Calculations on Ba₃OTe₂ in Pnma, #62 with r2SCAN+rVV10 yield a vibrational entropy (50 K) of 51.6 J/(mol K), a vibrational entropy (100 K) of 120.6 J/(mol K), a vibrational entropy (200 K) of 210.0 J/(mol K), a vibrational entropy (298 K) of 266.4 J/(mol K), a vibrational entropy (600 K) of 369.0 J/(mol K) and a vibrational entropy (1000 K) of 445.2 J/(mol K).
With r²SCAN, we obtain for B2 RuSc a vibrational entropy (50 K) of 4.4 J/(mol K), a vibrational entropy (100 K) of 18.8 J/(mol K), a vibrational entropy (200 K) of 45.0 J/(mol K), a vibrational entropy (298 K) of 63.0 J/(mol K), a vibrational entropy (600 K) of 96.8 J/(mol K) and a vibrational entropy (1000 K) of 122.0 J/(mol K).